First-principles data

r2SCAN+U shifted to the HSE06 gap predicts that TlCo2O4 [P2/m] has a refractive index at 589 nm (along b) of 4.03, a refractive index at 589 nm (at 23° from a) of 3.28 and a refractive index at 589 nm (at 10° from c) of 3.86.

r2SCAN shifted to the HSE06 gap gives Na3Sb3O6(AsO4)2 [P21/c] a refractive index at 589 nm (along a) of 1.78, a refractive index at 589 nm (along b) of 1.80 and a refractive index at 589 nm (perpendicular to the ab plane) of 1.81.

r2SCAN+rVV10 shifted to the HSE06 gap predicts that cadmium telluromolybdate [P-421m] has a refractive index at 589 nm (across c) of 2.30 and a refractive index at 589 nm (along c) of 2.12.

r2SCAN+rVV10 shifted to the HSE06 gap predicts that Hg3PI3 [Pm] has a refractive index at 589 nm (at 31° from a) of 2.97, a refractive index at 589 nm (at 21° from c) of 3.06 and a refractive index at 589 nm (along b) of 3.13.

r2SCAN+U+rVV10 shifted to the HSE06 gap gives AlVCl6 [C2/c] a refractive index at 589 nm (at 14° from c) of 1.85, a refractive index at 589 nm (at 17° from a) of 1.92 and a refractive index at 589 nm (nearly perpendicular to the ac plane) of 1.93.

r2SCAN shifted to the HSE06 gap gives LaAgZnAs2 [P3m1] a refractive index at 589 nm (across c) of 4.66 and a refractive index at 589 nm (along c) of 4.79.

r2SCAN+U shifted to the HSE06 gap predicts that AcFeTcO6 [P312] has a refractive index at 589 nm (across c) of 2.17 and a refractive index at 589 nm (along c) of 2.56.

r2SCAN+rVV10 shifted to the HSE06 gap gives CsHg2VCl8 [P-1] a refractive index at 589 nm (at 26° from b) of 1.80, a refractive index at 589 nm (at 34° from a) of 1.85 and a refractive index at 589 nm (at 47° from c) of 1.94.